Task: estimate the DFT (r2SCAN) result for ilmenite-type MgGeO₃.
Answer: unit cell volume (hexagonal axes) 290.7 Å³, number of atoms in the cell 30 and volume per atom 9.691 Å³

Q: What does DFT (r2SCAN) give for Cu2MnGeSe3Te in Cm?
A: The unit cell volume is 377.8 Å³ and the number of formula units Z is 2.

Q: What does r2SCAN+rVV10 give for TlNbS2 in P-6m2?
A: The unit cell volume (4 atoms) is 81.32 Å³ and the volume per atom is 20.33 Å³.

Q: What does DFT-PBEsol give for CsFeSb in P4/nmm?
A: The unit cell volume is 217.4 Å³, the number of formula units Z is 2 and the volume per atom is 36.24 Å³.

Task: estimate the DFT (r2SCAN) result for Na₂CdS₂ in Ibam, No. 72.
Answer: unit cell volume (20 atoms) 473.0 Å³

Q: What does DFT (r2SCAN) give for LiAg₂F₄ in I4/mcm, No. 140?
A: The unit cell volume is 386.4 Å³ and the number of formula units Z is 4.

Q: What does vdW-DF2 give for TiVO4 in Cmmm?
A: The unit cell volume (12 atoms) is 130.3 Å³.

Task: estimate the SevenNet-0 (machine-learned potential) result for In₂GaP₂As in P3m1, No. 156.
Answer: unit cell volume 153.5 Å³ and number of atoms in the cell 6

Q: What does r2SCAN+rVV10 give for Ga₂Te₂S₃ in C2/m, No. 12?
A: The unit cell volume is 360.5 Å³ and the number of atoms in the cell is 14.

Task: estimate the optB88-vdW result for La₂PdCu in P4/mmm, No. 123.
Answer: unit cell volume (4 atoms) 100.6 Å³

Task: estimate the DFT-PBEsol result for CsRbPdBr₃Cl₃ in C2, No. 5.
Answer: unit cell volume 535.3 Å³ and number of formula units Z 2

Task: estimate the DFT (r2SCAN) result for Mn₂GaB₂ in Cmmm, No. 65.
Answer: unit cell volume (Z = 2) 99.50 Å³

Q: What does GFN1-xTB (tight binding) give for Al7P6Sb in Cm?
A: The unit cell volume (28 atoms) is 611.0 Å³.

Q: What does DFT (r2SCAN) give for FeCo₂GaC in P4/mmm, No. 123?
A: The unit cell volume is 52.94 Å³, the number of atoms in the cell is 5 and the volume per atom is 10.59 Å³.

Task: estimate the r2SCAN+U+rVV10 result for Pb2FeO2BrCl in Cm.
Answer: unit cell volume 289.4 Å³ and number of atoms in the cell 14

Task: estimate the DFT (r2SCAN) result for K₄Mg₂SnSi in Amm2, No. 38.
Answer: unit cell volume 589.1 Å³ and number of formula units Z 2

Q: What does DFT-PBE give for Mg₆SiSb₂Te in P2₁, No. 4?
A: The unit cell volume (20 atoms) is 569.0 Å³.

Task: estimate the DFT (r2SCAN) result for Sc3Ni4Ge4 in Immm.
Answer: unit cell volume 328.2 Å³ and number of atoms in the cell 22

Task: estimate the BEEF-vdW result for CrIr3 in Pm-3m.
Answer: unit cell volume 56.17 Å³ and number of formula units Z 1

Q: What does DFT (r2SCAN) give for L12 TiZn3 in Pm-3m?
A: The unit cell volume (4 atoms) is 58.32 Å³.

Task: estimate the r2SCAN+rVV10 result for Sr₂ZrSe₄ in Pbam, No. 55.
Answer: unit cell volume (Z = 2) 393.8 Å³ and volume per atom 28.13 Å³

Task: estimate the hybrid DFT (HSE06) result for CaTaN₂ in R3̄m, No. 166.
Answer: unit cell volume (hexagonal axes, 12 atoms) 143.2 Å³

Q: What does MACE-MPA-0 (machine-learned potential) give for MgHfSi₂O₇ in C2, No. 5?
A: The unit cell volume is 259.8 Å³ and the number of formula units Z is 2.

Q: What does PET-OMat-S (machine-learned potential) give for In₂Sb₂AlP₅ in Cm, No. 8 (remark: doubtful)?
A: The unit cell volume is 521.4 Å³, the number of formula units Z is 2 and the volume per atom is 26.07 Å³.

Q: What does DFT (r2SCAN) give for Sr₂FeTi₂N₅ in Immm, No. 71?
A: The unit cell volume is 264.0 Å³, the number of formula units Z is 2 and the volume per atom is 13.20 Å³.

Task: estimate the MACE-MPA-0 (machine-learned potential) result for Hf₃Fe₂Cu in P4/mmm, No. 123.
Answer: unit cell volume 95.91 Å³, number of atoms in the cell 6 and volume per atom 15.99 Å³

Q: What does DFT-PBEsol give for CuCd₂GaTe₄ in I4̄2m, No. 121?
A: The unit cell volume is 482.6 Å³, the number of atoms in the cell is 16 and the volume per atom is 30.16 Å³.

Q: What does DFT (r2SCAN) give for Al₅InAsSb₅ in Cm, No. 8?
A: The unit cell volume (24 atoms) is 700.4 Å³.

Q: What does DFT (r2SCAN) give for La2ON in R-3m?
A: The unit cell volume (hexagonal axes) is 213.4 Å³ and the number of formula units Z is 3.

Q: What does r2SCAN+rVV10 give for PbSeO₄ in C2/c, No. 15?
A: The unit cell volume is 338.9 Å³ and the number of atoms in the cell is 24.

Q: What does hybrid DFT (HSE06) give for TaAsS in P2₁/c, No. 14?
A: The unit cell volume is 221.8 Å³ and the number of formula units Z is 4.

Q: What does DFT-PBE give for Al7As4Sb3 in R3m?
A: The unit cell volume (hexagonal axes) is 1104 Å³ and the number of atoms in the cell is 42.